Ce₃CdAlS₇ in #173
functional: r2SCAN
occupation n_5d per Ce atom: 1.7
occupation n_4f per Ce atom: 1.2
barycentre of the filled part of the Ce 4f band referenced to the valence band edge E_v: -0.29 eV
occupation n_4d per Cd atom: 10
barycentre of the filled part of the Cd 4d band referenced to the valence band edge E_v: -9.14 eV
occupation n_3p per Al atom: 1.6

Ni₉GaSn₂ in #123
functional: r2SCAN
occupation n_3d per Ni atom: 8.9
Ni 3d-band center vs. E_F (occupied states): -1.83 eV
occupation n_4s per Ga atom: 1.3
Ga 4s-band center vs. E_F (occupied states): -7.34 eV
occupation n_4p per Ga atom: 2.5
Ga 4p-band center vs. E_F (occupied states): -4.29 eV

Ce2CoGe in P21/m
functional: r2SCAN
occupation n_4s per Ge atom: 1.3
Ge 4s-band center vs. E_F (occupied states): -8.60 eV
occupation n_4p per Ge atom: 2.9
Ge 4p-band center vs. E_F (occupied states): -2.46 eV

Zr₄AlC₂S in #187
functional: r2SCAN
occupation n_4d per Zr atom: 2.9
Zr 4d-band center vs. E_F (occupied states): -2.86 eV
occupation n_3p per Al atom: 2.2
Al 3p-band center vs. E_F (occupied states): -1.83 eV
occupation n_2p per C atom: 3.3
C 2p-band center vs. E_F (occupied states): -3.25 eV

C₇H₈O₃S in #19
functional: r²SCAN+rVV10
occupation n_2p per C atom: 2.6
barycentre of the filled part of the C 2p band referenced to the valence band edge E_v: -5.57 eV
occupation n_1s per H atom: 0.6
barycentre of the filled part of the H 1s band referenced to the valence band edge E_v: -6.03 eV
occupation n_2p per O atom: 4.4
barycentre of the filled part of the O 2p band referenced to the valence band edge E_v: -4.82 eV

BiInSnCl₆ in #163
functional: r²SCAN+rVV10
occupation n_5s per Sn atom: 2.0
barycentre of the filled part of the Sn 5s band referenced to the valence band edge E_v: -5.12 eV
occupation n_5p per Sn atom: 1.3
occupation n_3p per Cl atom: 5.4
barycentre of the filled part of the Cl 3p band referenced to the valence band edge E_v: -3.25 eV

TlPb₄Sb₃O₁₃ in #160
functional: r2SCAN
occupation n_2p per O atom: 5.0
barycentre of the filled part of the O 2p band referenced to the valence band edge E_v: -2.54 eV

YCr(PO4)2 in P-3m1
functional: r²SCAN+U
occupation n_2p per O atom: 5.0
barycentre of the filled part of the O 2p band referenced to the valence band edge E_v: -3.28 eV

SnGeOF2 in C2/m
functional: r²SCAN+rVV10
occupation n_4p per Ge atom: 1.2
barycentre of the filled part of the Ge 4p band referenced to the valence band edge E_v: -3.58 eV
occupation n_2p per O atom: 5.0
barycentre of the filled part of the O 2p band referenced to the valence band edge E_v: -3.86 eV
occupation n_2p per F atom: 5.6
barycentre of the filled part of the F 2p band referenced to the valence band edge E_v: -5.01 eV

Sc₄CuC₂ in #63
functional: r2SCAN
occupation n_3d per Sc atom: 1.7
Sc 3d-band center vs. E_F (occupied states): -1.88 eV
occupation n_3d per Cu atom: 9.7
Cu 3d-band center vs. E_F (occupied states): -3.31 eV
occupation n_2p per C atom: 3.5
C 2p-band center vs. E_F (occupied states): -1.97 eV

HfTiMoRh in #216
functional: r2SCAN
occupation n_5d per Hf atom: 3.0
Hf 5d-band center vs. E_F (occupied states): -2.20 eV
occupation n_3d per Ti atom: 2.7
Ti 3d-band center vs. E_F (occupied states): -1.63 eV
occupation n_4d per Mo atom: 5.6
Mo 4d-band center vs. E_F (occupied states): -1.36 eV

Ca2NAt in R-3m
functional: r2SCAN
occupation n_2p per N atom: 4.9
barycentre of the filled part of the N 2p band referenced to the valence band edge E_v: -0.78 eV
occupation n_6p per At atom: 5.7
barycentre of the filled part of the At 6p band referenced to the valence band edge E_v: -2.88 eV